crystal & symmetry & theory & result \\
\hline
ordered AlP$_{0.5}$As$_{0.5}$ & P-4m2, No. 115 & DFT-LDA & cell volume (4 atoms) 84.51 Å³ \\
Sc$_{3}$Zn$_{4}$Al$_{2}$ & C2/m, No. 12 & PET-OMAD-S (machine-learned potential) & cell volume (Z = 2) 308.8 Å³ \\
K$_{2}$SeO$_{3}$ & P-3m1, No. 164 & r2SCAN+D3(BJ) & cell volume 223.7 Å³; number of formula units Z 2; volume per atom 18.65 Å³ \\
La$_{2}$ScSnC & P4/mmm, No. 123 & r²SCAN & cell volume (5 atoms) 127.2 Å³; volume per atom 25.45 Å³ \\
Cd$_{2}$Zn$_{2}$S$_{3}$Se & R3m, No. 160 & SevenNet-0 (machine-learned potential) & cell volume (hexagonal axes) 576.0 Å³; number of formula units Z 3 \\
SrYScTe$_{4}$ & P2/m, No. 10 & r²SCAN & cell volume 244.6 Å³; number of formula units Z 1 \\
MgTi$_{2}$O$_{4}$ & I4$_{1}$/a, No. 88 & r2SCAN+U & cell volume 314.4 Å³; number of atoms in the cell 28 \\
YZr$_{3}$Al$_{8}$ & R3m, No. 160 & r²SCAN & cell volume (hexagonal axes, 36 atoms) 655.3 Å³ \\
Ta$_{2}$Nb$_{5}$Mo$_{4}$ & C2/m, No. 12 & r²SCAN & cell volume 374.4 Å³; number of atoms in the cell 22 \\
C$_{18}$H$_{10}$F$_{3}$NO$_{6}$S$_{4}$ & P-1, No. 2 & rVV10 & cell volume (84 atoms) 961.1 Å³; volume per atom 11.44 Å³ \\
TiMo$_{2}$C$_{3}$ & P6$_{3}$/mmc, No. 194 & r²SCAN & cell volume 123.2 Å³; number of atoms in the cell 12 \\
ordered Ga$_{0.75}$Al$_{0.25}$N & Pm, No. 6 & r²SCAN & cell volume 89.04 Å³; number of atoms in the cell 8; volume per atom 11.13 Å³ \\
TlThN & P4/nmm & r²SCAN & cell volume (Z = 2) 142.3 Å³ \\
CaAgGa$_{2}$Si & Imm2, No. 44 & r²SCAN & cell volume 193.1 Å³; number of atoms in the cell 10; volume per atom 19.31 Å³ \\
Ba$_{2}$GaTaO$_{6}$ & P4/mmm, No. 123 & GGA-PBE & cell volume (Z = 1) 137.7 Å³ \\
YAlSi & P-62m, No. 189 & r²SCAN & cell volume (9 atoms) 175.3 Å³ \\
Pb$_{3}$S$_{2}$Se & C2/m, No. 12 & GGA-PBE & cell volume (24 atoms) 672.8 Å³ \\
Pt3Mg & Pm-3m & optB86b-vdW & cell volume (Z = 1) 61.02 Å³ \\
WSiSe & P4/nmm, No. 129 & r2SCAN+rVV10 & cell volume (Z = 2) 104.9 Å³; volume per atom 17.48 Å³ \\
HfVMo$_{2}$N$_{4}$ & Pmm2, No. 25 & GGA-PBEsol & cell volume 78.26 Å³; number of formula units Z 1; volume per atom 9.783 Å³ \\
CuPd$_{5}$Au$_{6}$In$_{4}$ & Fmmm, No. 69 & GGA-PBEsol & cell volume 1057 Å³; number of atoms in the cell 64 \\
antiperovskite La3InN & Pm-3m & GGA-PBE & cell volume (Z = 1) 135.8 Å³ \\
Ba$_{3}$SrPd$_{2}$Ag$_{6}$Ga$_{8}$ & Fmm2, No. 42 & PET-MAD-S 1.6 (machine-learned potential) & cell volume 1801 Å³; number of formula units Z 4 \\
Bi$_{10}$As$_{14}$O$_{35}$ & P1, No. 1 & r²SCAN & cell volume (Z = 1) 948.7 Å³ \\
CsRb$_{4}$F$_{5}$ & C2/m, No. 12 & MACE-MPA-0 (machine-learned potential) & cell volume 487.6 Å³; number of formula units Z 2 \\
Pd$_{2}$Cd$_{5}$Ag & Cmmm, No. 65 & r2SCAN+SOC & cell volume 289.9 Å³; number of formula units Z 2; volume per atom 18.12 Å³ \\
CsRb$_{2}$MgBr$_{5}$ & Immm, No. 71 & HSE & cell volume 683.5 Å³; number of atoms in the cell 18 \\
W$_{2}$Si$_{3}$O$_{12}$ & P321, No. 150 & r²SCAN & cell volume (Z = 2) 500.5 Å³ \\
BaBe2(BO3)2 & P-1 & r²SCAN & cell volume 123.3 Å³; number of formula units Z 1; volume per atom 11.21 Å³ \\
LaZnGa & P4/nmm, No. 129 & optB88-vdW & cell volume 142.7 Å³; number of formula units Z 2 \\
TaSbO$_{5}$ & I4mm, No. 107 & WC & cell volume (14 atoms) 262.5 Å³ \\
AuAlS$_{2}$ & R-3m, No. 166 & PET-OMAD-S (machine-learned potential) & cell volume (hexagonal axes, 12 atoms) 227.7 Å³ \\